Computed values

Na6Ti14N21 (space group P-3); DFT-r2SCAN; crystallographic density Dx 4.10 g cm⁻³; energy above the convex hull of competing phases 40 meV/atom; cohesive energy per atom 5.68 eV per atom; DOS at the Fermi level 0.20 per eV per atom
NiMg4Li3 (space group No. 123); DFT-r2SCAN; crystallographic density Dx 2.01 g cm⁻³; energy above the convex hull of competing phases 26 meV/atom; cohesive energy per atom 2.08 eV per atom; DOS at the Fermi level 0.44 per eV per atom
SnNi2Sc2 (space group No. 71); DFT-r2SCAN; crystallographic density Dx 6.328 g cm⁻³; mean nearest-neighbour (NN) spacing 2.531 Å; lattice parameter along the a axis 4.230 Å; b-axis length 5.335 Å; lattice constant c 7.583 Å; mean Sn-site bond distance (CN = 4) 2.595 Å
ordered Sr0.75Ca0.25TiO3 (space group No. 6); DFT-HSE06; crystallographic density Dx 4.87 g cm⁻³; energy above the convex hull of competing phases 9 meV/atom
Ru7La3 (space group No. 62); DFT-PBEsol; crystallographic density Dx 10.21 g cm⁻³; DOS at the Fermi level 0.98 per eV per atom
Ba3Li16Te11 (space group No. 166); r2SCAN+rVV10; crystallographic density Dx 3.93 g cm⁻³
Nb6AlSn (space group Pm-3); DFT-r2SCAN; crystallographic density Dx 8.09 g cm⁻³; bulk modulus of elasticity 166 GPa
a-Ge26Te22Se52; r2SCAN+rVV10 (remark: a learned potential made the glass); dens. 4.490 g cm⁻³; modulus of elasticity in tension 14.4 GPa; mean coordination 2.53; mean bond length 2.455 Å; ΔE_form -0.123 eV per atom
a-Ge17As48Te5S30; r2SCAN+rVV10 (remark: a learned potential made the glass); dens. 4.039 g cm⁻³; modulus of elasticity in tension 25.829 GPa; mean coordination 2.817; mean bond length 2.403 Å; ΔE_form -0.032 eV per atom
amorphous Fe67Ti19Zr14; DFT-r2SCAN (remark: a learned potential made the glass; some cells are partly ordered); mass density ρm 6.89 g cm⁻³
In4GeSe4 (space group Pa-3); r2SCAN+rVV10; crystallographic density Dx 5.68 g cm⁻³; energy above the convex hull of competing phases 6 meV/atom; cohesive energy per atom 3.40 eV per atom
MoNiIrSi2 (space group Pmc21); DFT-r2SCAN; crystallographic density Dx 9.76 g cm⁻³; energy above the convex hull of competing phases 185 meV/atom; cohesive energy per atom 5.76 eV per atom; DOS at the Fermi level 0.67 per eV per atom